* RbAgIBr6 [Imm2]: r²SCAN+rVV10 Ag-site μ_spin magnitude (incl. SOC) 0.27 μB
* CoNiRhPt [I-4m2]: DFT-r2SCAN Co-site μ_spin magnitude (incl. SOC) 2.28 μB, Ni-site μ_spin magnitude (incl. SOC) 0.96 μB, Rh-site μ_spin magnitude (incl. SOC) 0.93 μB, Pt-site μ_spin magnitude (incl. SOC) 0.46 μB, spin contribution to the total magnetic moment with SOC 4.41 μB per formula unit
* Ba3SbO6 [R-3]: DFT-r2SCAN O-site μ_spin magnitude (incl. SOC) 0.16 μB, spin contribution to the total magnetic moment with SOC 1.00 μB per formula unit
* MnIr6Al5 [Cmmm]: DFT-r2SCAN Mn-site μ_spin magnitude (incl. SOC) 3.87 μB, Ir-site μ_spin magnitude (incl. SOC) 0.12 μB, spin contribution to the total magnetic moment with SOC 4.62 μB per formula unit
* LaTiTeO6 [P312]: DFT-r2SCAN Ti-site μ_spin magnitude (incl. SOC) 0.20 μB
* Pu(SO4)(TeO3) [P2_1/c]: r²SCAN+rVV10 Pu-site μ_spin magnitude (incl. SOC) 3.29 μB, spin contribution to the total magnetic moment with SOC 3.85 μB per formula unit
* Cs2Ag2VTe4 [C222]: r²SCAN+rVV10 V-site μ_spin magnitude (incl. SOC) 1.40 μB, spin contribution to the total magnetic moment with SOC 1.02 μB per formula unit
* anti-ThCr2Si2-type Ce2BiO2 [I4/mmm]: DFT-r2SCAN Ce-site μ_spin magnitude (incl. SOC) 0.76 μB, spin contribution to the total magnetic moment with SOC 1.56 μB per formula unit
* NaNiIrF6 [P-31c]: r²SCAN+U Ni-site μ_spin magnitude (incl. SOC) 1.75 μB, spin contribution to the total magnetic moment with SOC 2.00 μB per formula unit
* CeNi2Sn2 [I4/mmm]: DFT-r2SCAN Ce-site μ_spin magnitude (incl. SOC) 0.99 μB
* CePtSi2 [Cmcm]: DFT-r2SCAN Ce-site μ_spin magnitude (incl. SOC) 0.84 μB
* Rh2Pd3Pt2 [P-1]: DFT-r2SCAN Rh-site μ_spin magnitude (incl. SOC) 1.04 μB, Pd-site μ_spin magnitude (incl. SOC) 0.36 μB, Pt-site μ_spin magnitude (incl. SOC) 0.40 μB, spin contribution to the total magnetic moment with SOC 3.83 μB per formula unit